GGA-PBEsol gives W2MoPt (Pmmm) a heat of formation of 0.1 eV/atom.
r2SCAN+SOC gives Pd₃Pt₅B₄ (#8) a heat of formation of -0.3 eV/atom.
r²SCAN gives CsPa₃O₂N₄ (#164) a heat of formation of -2.3 eV/atom.
r2SCAN+rVV10 gives Cs₂U₂Te₅ (#64) a heat of formation of -1.2 eV/atom.
LDA gives LuScTi₄Co₆ (#139) (remark: doubtful: it includes the strain energy of another functional's geometry) a heat of formation of -0.4 eV/atom.
LDA gives Mo₂Ir₃Si₄ (#44) (remark: doubtful: it includes the strain energy of another functional's geometry) a heat of formation of -0.4 eV/atom.
r²SCAN predicts that Pu₃Si₂ (#14) has a heat of formation of -0.6 eV/atom.
PET-OMAD-S (machine-learned potential) gives ordered PbMgS₀.₅Se₁.₅ (#156) a heat of formation of -0.7 eV/atom.
vdW-DF2 gives scheelite-type CaMoO4 (I41/a) a heat of formation of -2.9 eV/atom. Measurements on it find a formation enthalpy of -1546 kJ/mol (powellite, tetragonal, 298 K).
r2SCAN+rVV10 predicts that Al₂SiTe (#122) has a heat of formation of -0.2 eV/atom.
GGA-PBEsol predicts that Ga₃Al₂P₃N₂ (#160) has a heat of formation of -0.4 eV/atom.
r2SCAN+rVV10 predicts that RbBa₂AsO (#62) has a heat of formation of -1.7 eV/atom.